Computed values

| formula | space group | case | method | remark | result |
|---|---|---|---|---|---|
| Al2Ir3Ti | P4/mmm | - | r²SCAN | - | D(EF) with spin-orbit interaction 0.33 per eV per atom; cohesion energy calculated with SO coupling 6.18 eV per atom |
| Hf4TiZn | P4/mmm | - | r²SCAN | - | Hf 5d contribution to N(EF) in states per eV per Hf atom 0.74; Ti 3d contribution to N(EF) in states per eV per Ti atom 0.97; Zn 3d contribution to N(EF) in states per eV per Zn atom 0.013 |
| MnZnAc2O6 | C2/m | - | r²SCAN+U | - | average Bader volume of Zn 7.9 Å^3; average Bader volume of Mn 6.5 Å^3; average Bader volume of Ac 19.7 Å^3; average Bader volume of O 11.6 Å^3 |
| Re2WB | Cmcm | - | r²SCAN | - | rigidity modulus 193 GPa; Young's modulus E 494 GPa |
| TmTe2 | P4/nmm | - | r²SCAN+rVV10 | - | single-crystal elastic constant C11 101 GPa; single-crystal elastic constant C12 71.2 GPa; single-crystal elastic constant C13 32.8 GPa; single-crystal elastic constant C33 135 GPa; single-crystal elastic constant C44 29.0 GPa; single-crystal elastic constant C66 26.8 GPa |
| Co8V | I4/mmm | - | r²SCAN | - | (ρλ)_max (worst transport axis) 10.5 ×10⁻¹⁶ Ω m²; current spin polarisation P -22 % |
| C2H3KS3 | P21/c | - | r²SCAN+rVV10 | - | incompressibility 12 GPa |
| Sr3Ag2Sn3 | Cmcm | - | r²SCAN | - | interband imaginary permittivity ε″ at 0.5 eV 27; interband imaginary permittivity ε″ at 0.75 eV 22; interband imaginary permittivity ε″ at 1 eV 11; interband imaginary permittivity ε″ at 1.25 eV 11; interband imaginary permittivity ε″ at 1.5 eV 14; interband imaginary permittivity ε″ at 2 eV 17 |
| Pt3Te2 | R32 | - | GGA-PBEsol | - | E_form -0.2 eV per atom |
| Al2MgSe4 | R-3m | - | HSE06+D3 | - | lowest Γ-point phonon frequency excluding acoustic modes (imaginary reported as negative) 39.08 cm-1 |
| SrTi4As6O24 | R-3 | - | r²SCAN | - | Pugh's ductility index (B/G) 1.35; speed of sound (longitudinal) 5.62 km/s; transverse speed of sound 3.43 km/s; average acoustic velocity 3.79 km/s; T_Debye 467 K; theoretical minimum κL 1.2 W/(m·K) |
| Ho2CuGe4O12 | P-1 | - | r²SCAN | without LO-TO splitting | highest Γ-point phonon frequency 888 cm-1 |
| Hg3SeS2 | Cc | hole transport | r²SCAN + SOC | The undoped crystal's own electrons and holes change the coefficient by 10 μV/K or more up to 10¹⁹ per cm³ at 300 K, up to 10²⁰ at 600 K and up to 10²⁰ at 900 K, and the second set's often at heavier doping and lower temperature too. Those values, of which some even have their sign reversed, hang on the overlap, and on giving electrons and holes the same relaxation time. r2SCAN can close a real gap | S at carrier concentration 1e+18 cm⁻³ and T = 300 K -31 uV/K; S at carrier concentration 1e+19 cm⁻³ and T = 300 K 102 uV/K; S at carrier concentration 1e+20 cm⁻³ and T = 300 K 172 uV/K; S at carrier concentration 1e+21 cm⁻³ and T = 300 K 52 uV/K |
| SnIr4Sr2As3 | P-4m2 | - | r²SCAN | - | CIELAB lightness L* 74; CIELAB a* 4; b* value 5; chroma in the CIE L*a*b* colour space 6 |
| C8H10ClN3O | P-1 | - | r²SCAN+rVV10 | - | average electron effective mass 6.00 m0 |
| nickel(II) pyrovanadate (Ni2V2O7) | P21/c | (100) surface, terminated by O over O, from the bulk band edges | r²SCAN+U | - | surface electron affinity 5.7 eV |